Within r2SCAN meta-GGA, trigonal Fe5Si in P-3m1 is found to have a vib. entropy (50 K) of 6.0 J/(mol K), a vib. entropy (100 K) of 33.0 J/(mol K), a vib. entropy (200 K) of 97.8 J/(mol K), a vib. entropy (298 K) of 148.2 J/(mol K), a vib. entropy (600 K) of 246.6 J/(mol K) and a vib. entropy (1000 K) of 321.6 J/(mol K).
BaSrRhO3 in C2/m was studied in r2SCAN meta-GGA, where its vib. entropy (50 K) equals 13.2 J/(mol K), its vib. entropy (100 K) equals 48.6 J/(mol K), its vib. entropy (200 K) equals 113.4 J/(mol K), its vib. entropy (298 K) equals 162.0 J/(mol K), its vib. entropy (600 K) equals 259.2 J/(mol K) and its vib. entropy (1000 K) equals 333.6 J/(mol K).
LiH2C5O4 in P-1 was studied in r2SCAN meta-GGA, where its vib. entropy (50 K) equals 13 J/(mol K), its vib. entropy (100 K) equals 40 J/(mol K), its vib. entropy (200 K) equals 91 J/(mol K), its vib. entropy (298 K) equals 138 J/(mol K), its vib. entropy (600 K) equals 259 J/(mol K) and its vib. entropy (1000 K) equals 379 J/(mol K).
Within r2SCAN+rVV10, o'-P2O5 in Pnma is found to have a vib. entropy (50 K) of 4.9 J/(mol K), a vib. entropy (100 K) of 21.0 J/(mol K), a vib. entropy (200 K) of 60.2 J/(mol K), a vib. entropy (298 K) of 95.9 J/(mol K), a vib. entropy (600 K) of 183.4 J/(mol K) and a vib. entropy (1000 K) of 261.8 J/(mol K). When P4O10 (phase not stated) is measured, the standard entropy is 228.9 J/(mol K) (298 K).
trigonal AgPt2Se3 in P-3m1 was studied in r2SCAN meta-GGA, where its vib. entropy (50 K) equals 34.2 J/(mol K), its vib. entropy (100 K) equals 88.8 J/(mol K), its vib. entropy (200 K) equals 173.4 J/(mol K), its vib. entropy (298 K) equals 229.2 J/(mol K), its vib. entropy (600 K) equals 331.2 J/(mol K) and its vib. entropy (1000 K) equals 406.8 J/(mol K).
Within r2SCAN meta-GGA, τ-AlMn in P4/mmm is found to have a vib. entropy (50 K) of 1.6 J/(mol K), a vib. entropy (100 K) of 10.0 J/(mol K), a vib. entropy (200 K) of 31.2 J/(mol K), a vib. entropy (298 K) of 48.0 J/(mol K), a vib. entropy (600 K) of 80.6 J/(mol K) and a vib. entropy (1000 K) of 105.6 J/(mol K).
Within r2SCAN+rVV10, monoclinic O5Se2 in P21/c is found to have a vib. entropy (50 K) of 21.7 J/(mol K), a vib. entropy (100 K) of 56.0 J/(mol K), a vib. entropy (200 K) of 116.2 J/(mol K), a vib. entropy (298 K) of 163.1 J/(mol K), a vib. entropy (600 K) of 264.6 J/(mol K) and a vib. entropy (1000 K) of 348.6 J/(mol K).
tetragonal LiPSe4Zn in I-4 was studied in r2SCAN+rVV10, where its vib. entropy (50 K) equals 37.1 J/(mol K), its vib. entropy (100 K) equals 90.3 J/(mol K), its vib. entropy (200 K) equals 175.0 J/(mol K), its vib. entropy (298 K) equals 234.5 J/(mol K), its vib. entropy (600 K) equals 350.0 J/(mol K) and its vib. entropy (1000 K) equals 437.5 J/(mol K).
Within r2SCAN meta-GGA, monazite O4PSm is found to have a vib. entropy (50 K) of 6.6 J/(mol K), a vib. entropy (100 K) of 26.4 J/(mol K), a vib. entropy (200 K) of 68.4 J/(mol K), a vib. entropy (298 K) of 104.4 J/(mol K), a vib. entropy (600 K) of 185.4 J/(mol K) and a vib. entropy (1000 K) of 255.0 J/(mol K).
Within r2SCAN meta-GGA, orthorhombic ordered Sc3.5In1.5N in Cmmm is found to have a vib. entropy (50 K) of 11.4 J/(mol K), a vib. entropy (100 K) of 46.8 J/(mol K), a vib. entropy (200 K) of 114.6 J/(mol K), a vib. entropy (298 K) of 165.0 J/(mol K), a vib. entropy (600 K) of 263.4 J/(mol K) and a vib. entropy (1000 K) of 338.4 J/(mol K).
Within r2SCAN meta-GGA, monoclinic Ca3Ga2N4 in C2/m is found to have a vib. entropy (50 K) of 7.2 J/(mol K), a vib. entropy (100 K) of 36.9 J/(mol K), a vib. entropy (200 K) of 113.4 J/(mol K), a vib. entropy (298 K) of 179.1 J/(mol K), a vib. entropy (600 K) of 317.7 J/(mol K) and a vib. entropy (1000 K) of 428.4 J/(mol K).
Mn(OH)Cl in Pnma was studied in r2SCAN+U+rVV10, where its vib. entropy (50 K) equals 10.0 J/(mol K), its vib. entropy (100 K) equals 29.2 J/(mol K), its vib. entropy (200 K) equals 64.4 J/(mol K), its vib. entropy (298 K) equals 91.6 J/(mol K), its vib. entropy (600 K) equals 148.0 J/(mol K) and its vib. entropy (1000 K) equals 193.2 J/(mol K).